DFT-PBEsol run on Ca3ZnAl3Ga2 (space group P-62m), on the lattice of Ca3ZnAl3Sn2 finished: phonon-induced electrical resistivity parallel to the basal plane at 300 K = 53.60 μΩ·cm, 300 K lattice-scattering resistivity along c = 30.70 μΩ·cm, dimensionless electron–phonon coupling λel-ph = 0.433, mean free path of electrons at 300 K = 5.084 nm
DFT-r2SCAN run on NbMoSi4 (space group P4/mmm) finished: phonon-induced electrical resistivity parallel to the basal plane at 300 K = 14.08 μΩ·cm, 300 K lattice-scattering resistivity along c = 43.77 μΩ·cm, dimensionless electron–phonon coupling λel-ph = 0.215, mean free path of electrons at 300 K = 12.70 nm
DFT-r2SCAN run on NiRu2 (space group P-3m1) finished: phonon-induced electrical resistivity parallel to the basal plane at 300 K = 14.37 μΩ·cm, 300 K lattice-scattering resistivity along c = 21.21 μΩ·cm, dimensionless electron–phonon coupling λel-ph = 0.768, mean free path of electrons at 300 K = 3.244 nm
DFT-r2SCAN run on LuGa3Al2 (space group P-3m1) finished: phonon-induced electrical resistivity parallel to the basal plane at 300 K = 12.58 μΩ·cm, 300 K lattice-scattering resistivity along c = 24.67 μΩ·cm, dimensionless electron–phonon coupling λel-ph = 0.305, mean free path of electrons at 300 K = 16.17 nm